Calculated properties

Task: estimate the PET-OMat-S (machine-learned potential) result for Ta3WS6 [R3].
Answer: unit cell volume (hexagonal axes) 535.1 Å³ and number of atoms in the cell 30

Q: What does DFT-HSE06 give for Ba2HfSe4 [I4/mmm]?
A: The unit cell volume (Z = 2) is 433.5 Å³.

Q: What does rVV10 give for NbS2 [R-3m]?
A: The unit cell volume (hexagonal axes, Z = 3) is 183.7 Å³ and the volume per atom is 20.42 Å³.

Q: What does DFT-r2SCAN give for Cs3OI [Pm-3m]?
A: The volume of the conventional unit cell is 202.3 Å³ and the number of atoms in the cell is 5.

Task: estimate the DFT-r2SCAN result for SrTa2O6 (strontium metatantalate) [Pbam].
Answer: unit-cell volume 240.3 Å³ and number of atoms in the cell 18

Q: What does DFT-r2SCAN give for AgAlSe2 (silver aluminum selenide) [P3m1]?
A: The cell volume (Z = 1) is 85.47 Å³.

Q: What does PET-OMat-S (machine-learned potential) give for V4Fe5Ga [P4/mmm]?
A: The cell volume (Z = 1) is 119.1 Å³.

Task: estimate the PET-OMAD-S (machine-learned potential) result for half-Heusler ScNiBi.
Answer: cell volume (Z = 4) 234.2 Å³